According to mBEEF, PdSnF$_{6}$ [No. 148] has a unit cell volume (hexagonal axes, 24 atoms) of 375.3 Å³ and a volume per atom of 15.64 Å³.

According to r2SCAN+D3(BJ)-ATM, rhombohedral Al4C3 [R-3m] has a unit cell volume (hexagonal axes, 21 atoms) of 238.7 Å³.

According to PET-MAD-S 1.6+D3(BJ) (machine-learned potential), chalcopyrite LiGaTe$_{2}$ has a unit cell volume (16 atoms) of 466.6 Å³.

According to HSE12s, Si$_{3}$C [No. 164] has a cell volume (Z = 2) of 116.5 Å³.

At the r2SCAN meta-GGA level, K$_{2}$Sc$_{6}$Se$_{6}$S$_{3}$ [No. 10] shows a cell volume of 781.7 Å³, a number of formula units Z of 2 and a volume per atom of 22.99 Å³.

According to r2SCAN+rVV10, PtGa$_{2}$Se$_{4}$ [No. 87] has a volume of the conventional unit cell (14 atoms) of 326.9 Å³ and a volume per atom of 23.35 Å³.

According to r2SCAN meta-GGA, CaMg$_{2}$Sn$_{3}$ [No. 65] has a unit-cell volume of 296.3 Å³, a number of formula units Z of 2 and a volume per atom of 24.69 Å³.

At the rev-vdW-DF2 level, anatase-type ZrO$_{2}$ [No. 141] shows a volume of the conventional unit cell of 174.9 Å³ and a number of atoms in the cell of 12.

According to DFT (PBE), Ca$_{2}$OsH$_{6}$ [No. 225] has a unit cell volume of 379.5 Å³ and a number of formula units Z of 4.

At the r2SCAN meta-GGA level, AgGaI$_{4}$ [No. 63] shows a unit cell volume of 914.2 Å³ and a number of atoms in the cell of 24.

At the DFT (PBEsol) level, Mn6SiSnC2 [P4/mmm] shows a unit cell volume of 107.6 Å³ and a number of formula units Z of 1.

According to r2SCAN meta-GGA, C15 Laves phase BaPd$_{2}$ [No. 227] has a conventional cell volume of 515.5 Å³ and a number of atoms in the cell of 24.

At the PET-OMat-S (machine-learned potential) level, CuBiTe2 [R3m] shows a unit cell volume (hexagonal axes, Z = 3) of 400.6 Å³.

According to r2SCAN meta-GGA, Ag$_{2}$Pt$_{3}$Se$_{8}$ [No. 12] has a volume of the conventional unit cell (26 atoms) of 595.9 Å³.

According to r2SCAN+rVV10, CaYCuI$_{6}$ [No. 149] has a unit cell volume of 330.8 Å³ and a number of formula units Z of 1.

At the LAK level, Li$_{2}$CdPb [No. 216] shows a unit cell volume (16 atoms) of 358.0 Å³.

According to r2SCAN meta-GGA, ZnPd$_{2}$In [No. 225] has a conventional cell volume of 252.0 Å³ and a number of atoms in the cell of 16.

According to r2SCAN+rVV10, InAlP$_{2}$ [No. 31] has a unit cell volume of 182.2 Å³ and a number of formula units Z of 2.

According to DFT-LDA, Cd$_{2}$SeTe [No. 156] has a cell volume of 122.2 Å³ and a number of formula units Z of 1.

According to r2SCAN+rVV10, Ca2TeSe [R-3m] has a unit cell volume (hexagonal axes) of 345.1 Å³ and a number of formula units Z of 3.

At the MACE-MPA-0 (machine-learned potential) level, PtFeO$_{2}$ [No. 166] shows a unit cell volume (hexagonal axes, 12 atoms) of 146.1 Å³.

According to PET-OMat-S (machine-learned potential), Ti$_{2}$Rh$_{3}$Au [No. 10] has a volume of the unit cell of 90.44 Å³, a number of atoms in the cell of 6 and a volume per atom of 15.07 Å³.

According to AM05, Mo$_{2}$TiNbN$_{4}$ [No. 47] has a volume of the conventional unit cell of 79.52 Å³, a number of formula units Z of 1 and a volume per atom of 9.941 Å³.

According to r2SCAN meta-GGA, Ca$_{2}$FeRhO$_{6}$ [No. 2] has a cell volume V (20 atoms) of 222.2 Å³.